Calculated properties

Within r²SCAN, rhombohedral Mn₄As₆S₃ (R3m) is found to have a shear elastic modulus of 27.1 GPa, a Young's modulus (Y) of 68.8 GPa, a Poisson's coefficient ν of 0.27, a ρ_calc of 4.98 g/cm3, a K of 49.8 GPa and a universal elastic anisotropy (A_U) of 0.29.

ZnScInS4 (Imma) was studied in r²SCAN, where its shear elastic modulus equals 33.9 GPa, its Young's modulus (Y) equals 89.0 GPa, its Poisson's coefficient ν equals 0.31, its ρ_calc equals 3.97 g/cm3, its K equals 79.8 GPa and its universal elastic anisotropy (A_U) equals 0.51.

Ca5Sn2P6 (Pbam) was studied in r²SCAN, where its shear elastic modulus equals 30.8 GPa, its Young's modulus (Y) equals 77.4 GPa, its Poisson's coefficient ν equals 0.26, its ρ_calc equals 3.34 g/cm3, its K equals 52.4 GPa and its universal elastic anisotropy (A_U) equals 0.64.

Within r²SCAN, tetragonal SrMgZnGa₂ (I-4m2) is found to have a shear elastic modulus of 36.3 GPa, a Young's modulus (Y) of 88.1 GPa, a Poisson's coefficient ν of 0.21, a ρ_calc of 4.80 g/cm3, a K of 51.2 GPa and a universal elastic anisotropy (A_U) of 0.12.